Computed values

When Mo2AuSe4 (Fd-3m, #227) (with the lattice vectors of Cr2AuSe4) is calculated with PBEsol, the density of states within about 0.4 eV of the Fermi level is 0.914 states/eV per atom, the spin polarisation near the Fermi level is 27.51 %, the elastic constant C11 is 64.37 GPa, the elastic constant C12 is 129.7 GPa, the elastic constant C44 is -70.60 GPa and the largest spin moment on one atom is 0.748 μB.
We ran rev-vdW-DF2 on GeSi10C3 (R3m, #160) and found that its density of states within about 0.4 eV of the Fermi level is 0.141 states/eV per atom.
When HfTaTeSSe2 (Pm, #6) ((001) plane strained biaxially by +2.4%, remaining dimensions unchanged) is calculated with MVS, the density of states within about 0.4 eV of the Fermi level is 0.455 states/eV per atom.
When Li substituting for Au (next to 8 Au, 3 In and 1 Pd) in PdAu3In2 (C2/m) (1 in 18) is calculated with r2SCAN, the density of states within about 0.4 eV of the Fermi level is 0.290 states/eV per atom.
When a neutral palladium vacancy (site 1 of 4) in Pt2Pd8Sn (P-1, #2) (supercell of 33 atoms) is calculated with SOGGA11, the density of states within about 0.4 eV of the Fermi level is 1.144 states/eV per atom.
We ran SOGGA on Au substituting for Ni in Pt3Ni2CuAl6 (P2/m) (1 in 4) and found that its density of states within about 0.4 eV of the Fermi level is 0.306 states/eV per atom.
We ran HSE06 on Ti5S2Se6Te2 (P3m1, #156) (-1% isotropic strain within the (0001) plane) and found that its density of states within about 0.4 eV of the Fermi level is 0.240 states/eV per atom.
We ran r2SCAN on germanium incorporated on the indium sublattice in Ti2Ir2Co2ZnIn (P-4m2, #115) (on 1 of 4 sublattice sites) and found that its density of states within about 0.4 eV of the Fermi level is 0.380 states/eV per atom, its spin polarisation near the Fermi level is 41.31 %, its net spin moment of the cell is 5.745 μB and its largest spin moment on one atom is 1.280 μB.